{"compound": "Sc6AsTe3Se2", "space_group": "No. 12", "method": "DFT-r2SCAN", "G-modulus [GPa]": 43.7, "Young's modulus [GPa]": 110, "Poisson's ratio σ": 0.26, "mass density [g cm⁻³]": 5.35, "K [GPa]": 75.5, "Ranganathan–Ostoja-Starzewski anisotropy index": 0.89}
{"compound": "LiInPb2", "space_group": "No. 123", "method": "DFT-r2SCAN", "G-modulus [GPa]": 12, "Young's modulus [GPa]": 32}
{"compound": "Sc5HfIn6", "space_group": "No. 71", "method": "DFT-r2SCAN", "G-modulus [GPa]": 47.4, "Young's modulus [GPa]": 118, "Poisson's ratio σ": 0.24, "mass density [g cm⁻³]": 6.84, "K [GPa]": 76.9, "Ranganathan–Ostoja-Starzewski anisotropy index": 0.41}
{"compound": "FeNiP", "space_group": "No. 119", "method": "DFT-r2SCAN", "G-modulus [GPa]": 79.1, "Young's modulus [GPa]": 200, "Poisson's ratio σ": 0.27, "mass density [g cm⁻³]": 6.66, "K [GPa]": 143, "Ranganathan–Ostoja-Starzewski anisotropy index": 0.06}
{"compound": "MgHf2Mo", "space_group": "No. 123", "method": "DFT-r2SCAN", "G-modulus [GPa]": 44.8, "Young's modulus [GPa]": 116, "Poisson's ratio σ": 0.29, "mass density [g cm⁻³]": 9.78, "K [GPa]": 85.3, "Ranganathan–Ostoja-Starzewski anisotropy index": 0.66}
{"compound": "La5Pd2In19", "space_group": "No. 123", "method": "DFT-r2SCAN", "G-modulus [GPa]": 31.9, "Young's modulus [GPa]": 81.3, "Poisson's ratio σ": 0.28, "mass density [g cm⁻³]": 7.65, "K [GPa]": 60.3, "Ranganathan–Ostoja-Starzewski anisotropy index": 0.01}
{"compound": "MnPt6Au", "space_group": "No. 123", "method": "DFT-r2SCAN", "G-modulus [GPa]": 69.6, "Young's modulus [GPa]": 190, "Poisson's ratio σ": 0.36, "mass density [g cm⁻³]": 19.2, "K [GPa]": 231, "Ranganathan–Ostoja-Starzewski anisotropy index": 0.48}
{"compound": "LaRuO4F", "space_group": "No. 12", "method": "DFT-r2SCAN", "G-modulus [GPa]": 13.2, "Young's modulus [GPa]": 36.5, "Poisson's ratio σ": 0.38, "mass density [g cm⁻³]": 4.23, "K [GPa]": 47.4, "Ranganathan–Ostoja-Starzewski anisotropy index": 7.8}